Computed values

[r²SCAN] CuTi6Zn [P4/mmm, No. 123]: formation energy = 0.0 eV per atom
[PBEsol+DMFT] AuCo4Sn5 [P4/mmm, No. 123], on the lattice of Co4AuGa5: largest lasting moment of a d shell in the paramagnet = 0.174 μB, largest instantaneous moment of a d shell = 1.239 μB, mass enhancement of the quasiparticles = 1.283
[HSE] Al5Co4Pt [P4/mmm, No. 123]: formation energy = -0.6 eV per atom
[M11] HgS5SeZn5 [P3m1, No. 156], -2.4% uniaxial strain along [0001], other dimensions held: calculated smallest direct gap = 6.808 eV, median energy of the optical transitions = 12.11 eV
[rev-vdW-DF2] AlAsC2Nb4 [P-6m2, No. 187], neutral Nb vacancy (site 1 of 2), 32-atom cell: density of states within about 0.4 eV of the Fermi level = 0.386 states/eV per atom
[r2SCAN+rVV10] amorphous calcium silicon oxide (Ca0.5Si0.5O1.5) (remark: a learned potential made the glass): harmonic heat capacity (100 K) = 0.296 J/(g K), harmonic heat capacity (150 K) = 0.451 J/(g K), harmonic heat capacity (200 K) = 0.569 J/(g K), harmonic heat capacity (250 K) = 0.660 J/(g K), harmonic heat capacity (300 K) = 0.732 J/(g K), harmonic heat capacity (400 K) = 0.835 J/(g K)
[r²SCAN] Ag2InS4Zn [I-4, No. 82]: colour CIELAB (L*) = 41, colour CIELAB (a*) = 0.00, colour CIELAB (b*) = -11, colour CIELAB (C*) = 11
[GGA-PBEsol] Ba2FeAg [R3m], on the lattice of Ba2FeLi: net magnetic moment = 0.0 μB per atom
[GGA-PBEsol] Cs4K2PSb [P-6m2, No. 187]: formation energy = -0.3 eV per atom
[DD-RSH-CAM] S2Sr3Te [Immm, No. 71], Te interstitial: transition level above valence band (+2/+1) = 0.23 eV, transition level below conduction band (+2/+1) = 3.04 eV
[r²SCAN] GaNi8Y3 [R3m, No. 160]: interband ε2 (3 eV) = 14, interband ε2 (5 eV) = 8.5
[r2SCAN+rVV10] a-Se-Ge-As-Sb (26 at.% Ge, 17 at.% As and 13 at.% Sb, balance Se) (remark: a learned potential made the glass; this method failed its lab check; its conductivities tend to be low): Allen-Feldman thermal conductivity at 300 K = 0.163 W/(m K), thermal diffusivity at 300 K = 0.118 mm²/s
[r2SCAN+U] CuCr(PO4)2 [P21/m] (remark: may be too low, without LO-TO splitting): highest phonon frequency = 1134 cm-1
[HSE] cubic holmium oxide, (110) slab, Ho termination above Ho3O6, from the bulk band edges (remark: 4f levels left out): surface electron affinity = 0.3 eV
[r²SCAN] Ca4MgSn3 [I4/mcm, No. 140], (411) slab: work function = 3.3 eV
[r²SCAN] Ni12Sn3Ti [P4/mmm, No. 123]: absorption of a small sphere in water (400 to 700 nm) = 16 μm²/μm³, absorption of a small sphere in water (700 to 1350 nm) = 2.8 μm²/μm³
[r²SCAN] Ca2AgSi [P21/m]: permittivity at 633 nm (ε1) = -4.3, permittivity at 633 nm (ε2) = 16
[r²SCAN] GeLa2N4Sr [Cmcm, No. 63]: energy above hull = 95 meV/atom, cohesive energy = 5.12 eV/atom, density = 5.96 g/cm³
[PBEsol+DMFT] Co3FeS4Se4 [C2/m, No. 12]: largest lasting moment of a d shell in the paramagnet = 1.406 μB, largest instantaneous moment of a d shell = 2.090 μB, mass enhancement of the quasiparticles = 1.934
[r2SCAN+SOC] CuMg2GaS4 [I-42m], electrons: highest power factor over relaxation time (with a coefficient of at least 100 microvolt per K, 300 K) = 2.0 ×10¹⁰ W/(m K² s), highest power factor over relaxation time (with a coefficient of at least 100 microvolt per K, 600 K) = 5.4 ×10¹⁰ W/(m K² s), highest power factor over relaxation time (with a coefficient of at least 100 microvolt per K, 900 K) = 21 ×10¹⁰ W/(m K² s)
[r²SCAN] Ca2IrGa2 [C2/m]: unscreened plasma energy of free electrons = 2.93 eV, least unscreened plasma energy over polarisations = 1.88 eV, lowest plasmon = 12.94 eV, plasmonic quality −ε1/ε2 at 633 nm = 0.06, sunlight absorbed by an opaque piece = 45 %, daylight through a 10 nm film = 31 %
[r²SCAN] Fe2Pt8Rh [C2/m, No. 12]: calculated band gap with spin-orbit coupling = 0.00 eV
[r2SCAN+rVV10] Ca(O2)2 [P2/m]: shear modulus = 19.8 GPa, Young's modulus = 50.9 GPa, Poisson ratio = 0.29, density = 2.60 g/cm³, hydrostatic bulk modulus = 26.4 GPa, universal anisotropy index = 14
[r²SCAN] Al3CuTi12 [P4/mmm, No. 123]: field gradient Vzz (Cu) = 0.35 ×10²¹ V/m², field gradient's asymmetry (Cu) = 0.44, quadrupole coupling size (Cu) = 1.88 MHz, highest NQR line (Cu) = 0.969 MHz